First-principles data

formula & space group & method & remark & result \\
\hline
Bi₃TiF₁₃ & P6₃/mcm & DFT (r2SCAN) & - & unit cell volume (Z = 2) 523.9 Å³ \\
CaAg2Se2 & P-3m1 & vdW-DF-C09 & - & unit cell volume 112.9 Å³; number of formula units Z 1 \\
ZrMn2Ga3 & P4/mmm & DFT (PBEsol) & - & unit cell volume 88.14 Å³; number of atoms in the cell 6; volume per atom 14.69 Å³ \\
Ti₅In₂Bi & Fmmm & DFT (PBEsol) & - & unit cell volume (Z = 4) 584.3 Å³; volume per atom 18.26 Å³ \\
Hf₂V₃Mn & R-3m & SCAN & - & unit cell volume (hexagonal axes, 18 atoms) 274.6 Å³ \\
Sr₃Y₈CuF₃₂ & Pm & r2SCAN0 & - & unit cell volume 585.6 Å³; number of atoms in the cell 44; volume per atom 13.31 Å³ \\
zincblende GaSb & F-43m & DFT (PBEsol) & - & unit cell volume 228.4 Å³; number of formula units Z 4; volume per atom 28.55 Å³ \\
NiPt2Cu & P4/mmm & DFT (r2SCAN) & - & unit cell volume 53.20 Å³; number of atoms in the cell 4 \\
Cr3Si-type Nb₃Os & - & DFT (r2SCAN) & - & unit cell volume 136.3 Å³; number of formula units Z 2 \\
SnHgS2 & P3m1 & hybrid DFT (HSE06) & doubtful: it relaxed to a cell whose proportions differ from the given one's by over 8% & unit cell volume (Z = 1) 121.2 Å³ \\
CaCu₂GeS₄ & I-42m & DFT (r2SCAN) & - & unit cell volume (16 atoms) 326.6 Å³; volume per atom 20.41 Å³ \\
2H-GeC & - & TPSS & - & unit cell volume (Z = 2) 47.54 Å³; volume per atom 11.88 Å³ \\